Simulation summary

Formula & Symmetry & Theory & Resistivity times mean free path along worst axis [×10⁻¹⁶ Ω m²] \\
\hline
La$_6$P$_3$Se$_2$S & C2/m & r2SCAN+rVV10 & 22.6 \\
CaScInGa & P4mm & DFT-r2SCAN & 17.3 \\